Simulation summary

With RPA, on RPBE's structures, we obtain for YMg2Ni(010) [#63] (sites: 1) an adsorption energy of H in the RPA of -0.14 eV, an adsorption energy of CO in the RPA of -0.19 eV and an adsorption energy of H less that of CO in the RPA of 0.04 eV.